[hybrid DFT (HSE06)] triclinic KGdMo2O8: calculated band gap = 4.92 eV
[hybrid DFT (HSE06)] ZnFeCrO4 in Imma: calculated band gap = 2.68 eV
[TASK] tetragonal MgLi2SnSe4 in I-4: calculated band gap = 2.96 eV [experiment: MgLi2SnSe4 (orthorhombic): band gap 2.62 eV]
[r2SCAN+rVV10] trigonal Rb3Ca2MgCl9 in P-3m1: calculated band gap = 5.82 eV